Mo2 Se6 W1 (space group P3m1) was studied in r²SCAN and r²SCAN+rVV10, where its largest linear electro-optic coefficient equals 0.14 pm/V, its largest product of the cubed refractive index and the Pockels coefficient equals 7.84 pm/V and its max. EO figure of merit n³r/ε_r (ε_r parallel to the field) equals 0.59 pm/V. Within r2SCAN, Sr3V2O8 (strontium orthovanadate) (space group R-3m) is found to have a largest linear electro-optic coefficient of 0.00 pm/V, a largest product of the cubed refractive index and the Pockels coefficient of 0.00 pm/V and a max. EO figure of merit n³r/ε_r (ε_r parallel to the field) of 0.00 pm/V. Within r2SCAN, Hf3O3N2 (space group Cm) is found to have a largest linear electro-optic coefficient of 2.10 pm/V, a largest product of the cubed refractive index and the Pockels coefficient of 24.3 pm/V and a max. EO figure of merit n³r/ε_r (ε_r parallel to the field) of 1.39 pm/V. Ag2MgSiTe4 (space group I-42m) was studied in r²SCAN and r²SCAN+rVV10, where its largest linear electro-optic coefficient equals 5.77 pm/V, its largest product of the cubed refractive index and the Pockels coefficient equals 130 pm/V and its max. EO figure of merit n³r/ε_r (ε_r parallel to the field) equals 13.2 pm/V. Within r2SCAN, Al2 Cu2 Se3 Te1 (space group C2) is found to have a largest linear electro-optic coefficient of 1.77 pm/V, a largest product of the cubed refractive index and the Pockels coefficient of 35.8 pm/V and a max. EO figure of merit n³r/ε_r (ε_r parallel to the field) of 3.81 pm/V. Within r2SCAN, Ag2 B2 S3 Se1 (space group C2) is found to have a largest linear electro-optic coefficient of 2.36 pm/V, a largest product of the cubed refractive index and the Pockels coefficient of 51.2 pm/V and a max. EO figure of merit n³r/ε_r (ε_r parallel to the field) of 5.10 pm/V. Mg4 Na1 O12 V3 (space group I-42d) was studied in r2SCAN, where its largest linear electro-optic coefficient equals 0.46 pm/V, its largest product of the cubed refractive index and the Pockels coefficient equals 2.93 pm/V and its max. EO figure of merit n³r/ε_r (ε_r parallel to the field) equals 0.34 pm/V. beta-sodium aluminum dioxide was studied in r2SCAN, where its largest linear electro-optic coefficient equals 1.35 pm/V, its largest product of the cubed refractive index and the Pockels coefficient equals 5.37 pm/V and its max. EO figure of merit n³r/ε_r (ε_r parallel to the field) equals 0.87 pm/V.